tetragonal MnGaNbO6 (P42nm) | r²SCAN+U | bulk modulus K 230 GPa
triclinic C4H5NO4S (P-1) | r²SCAN+rVV10 | VRH shear modulus G 6.27 GPa | modulus of elasticity (Hill average) 16.31 GPa | VRH Poisson's ratio 0.301
orthorhombic CoNiZrSi2 (F222), on the lattice of CoPdZrSi2 | GGA-PBEsol | net magnetic moment μ 0.03 μ_B/atom
monoclinic ordered Mg0.5Zn0.5Rh3 (C2/m) | r²SCAN | computed bandgap energy 0.00 eV
CdIn2SnP4 (I-4), temperature: 300 | Boltzmann equation in r²SCAN+rVV10 | isotropically averaged lattice contribution to the thermal conductivity at room temperature (vdW-corrected r2SCAN) 25.0 W/m-K | r2SCAN BTE phonon thermal conductivity κ_ph in the direction of poorest heat conduction at room temperature 24.00 W/m-K | max/min LTC anisotropy at room temperature (DFT-r2SCAN + BTE) 1.06 | average phonon linewidth-to-frequency ratio at room temperature from the Boltzmann transport equation with r2SCAN 0.33 % | wave-like tunneling fraction of the lattice thermal conductivity at room temperature from the Boltzmann transport equation with r2SCAN 0.37 %
trigonal Ti3InCN (P-3m1) | r²SCAN | ΔE_f -1.17 eV atom⁻¹
tetragonal MgPd9Cu2 (P4/mmm) | r²SCAN | atomic volume 14.5 Å3/atom
tetragonal silicon(IV) oxide (SiO2) (I4/m) | r²SCAN | ΔE_f -3.00 eV atom⁻¹ [experimental value: SiO2 (alpha quartz, P3121): formation enthalpy -910.94 kJ/mol]
tetragonal ordered In0.5Al0.5Sb (P-4m2), Sb vacancy defect, in the growth that favours it most | r²SCAN+rVV10 with HSE06 band edges (remark: further charges may be stable) | energy of formation for net charge -3 with the electron chemical potential at the VBM 5.38 eV
orthorhombic C7H7N3 (Pca21) | r²SCAN+rVV10 | m_h* along b 2.7 mₑ | effective hole mass along the crystallographic c axis 2.8 mₑ | m*_h,a 20 mₑ
triclinic C13H13AgN6O4 (P-1) | r²SCAN+rVV10 | E_above_hull 372 meV atom⁻¹ | E_coh per atom 4.78 eV atom⁻¹ | volumetric mass density 2.02 g/cm3
monoclinic SrGaIrO5 (C2/c) | r²SCAN | ΔE_f -1.85 eV atom⁻¹
CsLiHfSe3 (P21/m) | r²SCAN+rVV10 | average Bader volume of Cs 37.2 Å^3 | average Bader volume of Li 3.5 Å^3 | average Bader volume of Hf 13.4 Å^3 | average Bader volume of Se 36.9 Å^3
Fm-3m CoSi2(110) on P63mc MgTe(11-20) | r²SCAN+rVV10 (remark: this method failed a lab check: work of separation) | separation work 1.01 J m-2
monoclinic In3AsTeSe2 (Cm), holes | r²SCAN + spin-orbit coupling (remark: The undoped crystal's own electrons and holes change the coefficient by 10 μV/K or more up to 10¹⁹ per cm³ at 900 K, and the second set's often at heavier doping and lower temperature too. Those values hang on the gap, and on giving electrons and holes the same relaxation time. r2SCAN usually makes a gap too narrow. HSE06 gives these bands a gap of 1.10 eV) | maximum PF/τ at room temperature 12 ×10¹⁰ W/(m K² s) | maximum PF/τ at 600 K 20 ×10¹⁰ W/(m K² s) | maximum PF/τ at 900 K 24 ×10¹⁰ W/(m K² s)
trigonal BaRuIrO6 (P312), at 600 K | r²SCAN | lattice heat conductivity 2.6 W/m-K | lattice thermal conductivity κ_pure of isotopically pure material 2.6 W/m-K | κ_L at 100 nm grain size 2.3 W/m-K | lattice thermal diffusivity α_L 1.0 mm²/s | isochoric heat capacity Cv 2.56 MJ/(m³ K) | anharmonic phonon line width in % of frequency (heat-capacity-weighted average) 3.3